Computed values

We ran r2SCAN on LaBN2 in P-1 (at 300 K) and found that its upper cut-off frequency enclosing 50% of the integrated spectral thermal conductivity κ(ω) is 55 cm-1 and its upper cut-off frequency enclosing 90% of the integrated spectral thermal conductivity κ(ω) is 169 cm-1.
When Dy₂CdTe₄ in Fd3̄m (at 300 K) is calculated with r2SCAN+rVV10, the upper cut-off frequency enclosing 50% of the integrated spectral thermal conductivity κ(ω) is 20 cm-1 and the upper cut-off frequency enclosing 90% of the integrated spectral thermal conductivity κ(ω) is 53 cm-1.
We ran r2SCAN on BaLa₂ZnS₅ in I4/mcm (at 600 K) and found that its upper cut-off frequency enclosing 50% of the integrated spectral thermal conductivity κ(ω) is 38 cm-1 and its upper cut-off frequency enclosing 90% of the integrated spectral thermal conductivity κ(ω) is 138 cm-1.
We ran r2SCAN on InAlO₂ in R3̄m (at 300 K) (remark: These force constants put the top of the spectrum at 704 cm⁻¹, where frozen waves give 798, so the fit is doubtful) and found that its upper cut-off frequency enclosing 50% of the integrated spectral thermal conductivity κ(ω) is 106 cm-1 and its upper cut-off frequency enclosing 90% of the integrated spectral thermal conductivity κ(ω) is 357 cm-1.
We ran r2SCAN+rVV10 on Hf₂SeS₃ in P3̄m1 (at 600 K) and found that its upper cut-off frequency enclosing 50% of the integrated spectral thermal conductivity κ(ω) is 33 cm-1 and its upper cut-off frequency enclosing 90% of the integrated spectral thermal conductivity κ(ω) is 102 cm-1.
We ran r2SCAN on SbO(PO₄) in C2/c (at 300 K) and found that its upper cut-off frequency enclosing 50% of the integrated spectral thermal conductivity κ(ω) is 76 cm-1 and its upper cut-off frequency enclosing 90% of the integrated spectral thermal conductivity κ(ω) is 216 cm-1.
When B20 RuGe in P2₁3 (at 300 K) is calculated with r2SCAN, the upper cut-off frequency enclosing 50% of the integrated spectral thermal conductivity κ(ω) is 72 cm-1 and the upper cut-off frequency enclosing 90% of the integrated spectral thermal conductivity κ(ω) is 183 cm-1.
When Ti₂GeSi₃ in C222₁ (at 600 K) is calculated with r2SCAN, the upper cut-off frequency enclosing 50% of the integrated spectral thermal conductivity κ(ω) is 80 cm-1 and the upper cut-off frequency enclosing 90% of the integrated spectral thermal conductivity κ(ω) is 229 cm-1.
When MnZrS₃ in P2₁/m (at 600 K) is calculated with r2SCAN, the upper cut-off frequency enclosing 50% of the integrated spectral thermal conductivity κ(ω) is 60 cm-1 and the upper cut-off frequency enclosing 90% of the integrated spectral thermal conductivity κ(ω) is 177 cm-1.
We ran r2SCAN on CsNdO₂ in P6₃/mmc (at 300 K) and found that its upper cut-off frequency enclosing 50% of the integrated spectral thermal conductivity κ(ω) is 68 cm-1 and its upper cut-off frequency enclosing 90% of the integrated spectral thermal conductivity κ(ω) is 149 cm-1.
When SrCaF₄ in P4/mmm (at 300 K) is calculated with r2SCAN, the upper cut-off frequency enclosing 50% of the integrated spectral thermal conductivity κ(ω) is 80 cm-1 and the upper cut-off frequency enclosing 90% of the integrated spectral thermal conductivity κ(ω) is 242 cm-1.
When In(TeO₃)Cl in P2₁/c (at 600 K) is calculated with r2SCAN+rVV10, the upper cut-off frequency enclosing 50% of the integrated spectral thermal conductivity κ(ω) is 39 cm-1 and the upper cut-off frequency enclosing 90% of the integrated spectral thermal conductivity κ(ω) is 144 cm-1.
When Sr₂AgSbO₆ in P2₁/c (at 300 K) is calculated with r2SCAN, the upper cut-off frequency enclosing 50% of the integrated spectral thermal conductivity κ(ω) is 58 cm-1 and the upper cut-off frequency enclosing 90% of the integrated spectral thermal conductivity κ(ω) is 178 cm-1.
When Ba₂PO₃N in Pnma (at 300 K) is calculated with r2SCAN, the upper cut-off frequency enclosing 50% of the integrated spectral thermal conductivity κ(ω) is 44 cm-1 and the upper cut-off frequency enclosing 90% of the integrated spectral thermal conductivity κ(ω) is 230 cm-1.
We ran r2SCAN+rVV10 on beta-InSe (at 300 K) and found that its upper cut-off frequency enclosing 50% of the integrated spectral thermal conductivity κ(ω) is 39 cm-1 and its upper cut-off frequency enclosing 90% of the integrated spectral thermal conductivity κ(ω) is 74 cm-1.
We ran r2SCAN+U on YMnAlO₅ in Pbam (at 600 K) and found that its upper cut-off frequency enclosing 50% of the integrated spectral thermal conductivity κ(ω) is 89 cm-1 and its upper cut-off frequency enclosing 90% of the integrated spectral thermal conductivity κ(ω) is 276 cm-1.
We ran r2SCAN+rVV10 on K₂Mg₃Cl₈ in C2/m (at 300 K) and found that its upper cut-off frequency enclosing 50% of the integrated spectral thermal conductivity κ(ω) is 41 cm-1 and its upper cut-off frequency enclosing 90% of the integrated spectral thermal conductivity κ(ω) is 127 cm-1.
When Ca₂MgO₃ in P3̄m1 (at 600 K) is calculated with r2SCAN, the upper cut-off frequency enclosing 50% of the integrated spectral thermal conductivity κ(ω) is 160 cm-1 and the upper cut-off frequency enclosing 90% of the integrated spectral thermal conductivity κ(ω) is 338 cm-1.
When Ca₂N₂F in C2/c (at 300 K) is calculated with r2SCAN, the upper cut-off frequency enclosing 50% of the integrated spectral thermal conductivity κ(ω) is 88 cm-1 and the upper cut-off frequency enclosing 90% of the integrated spectral thermal conductivity κ(ω) is 205 cm-1.
We ran r2SCAN on BaW₂TeO₉ in P2₁ (at 600 K) and found that its upper cut-off frequency enclosing 50% of the integrated spectral thermal conductivity κ(ω) is 40 cm-1 and its upper cut-off frequency enclosing 90% of the integrated spectral thermal conductivity κ(ω) is 376 cm-1.
When HfNiGe in F-43m (at 300 K) is calculated with r2SCAN, the upper cut-off frequency enclosing 50% of the integrated spectral thermal conductivity κ(ω) is 61 cm-1 and the upper cut-off frequency enclosing 90% of the integrated spectral thermal conductivity κ(ω) is 113 cm-1.
We ran r2SCAN on InAl₄S₇ in Pmn2₁ (at 300 K) and found that its upper cut-off frequency enclosing 50% of the integrated spectral thermal conductivity κ(ω) is 32 cm-1 and its upper cut-off frequency enclosing 90% of the integrated spectral thermal conductivity κ(ω) is 141 cm-1.
We ran r2SCAN on Ca9Sn3N2 in P-3m1 (at 300 K) and found that its upper cut-off frequency enclosing 50% of the integrated spectral thermal conductivity κ(ω) is 51 cm-1 and its upper cut-off frequency enclosing 90% of the integrated spectral thermal conductivity κ(ω) is 132 cm-1.
We ran r2SCAN on orthorhombic SrRuO₃ (at 300 K) and found that its upper cut-off frequency enclosing 50% of the integrated spectral thermal conductivity κ(ω) is 72 cm-1 and its upper cut-off frequency enclosing 90% of the integrated spectral thermal conductivity κ(ω) is 357 cm-1.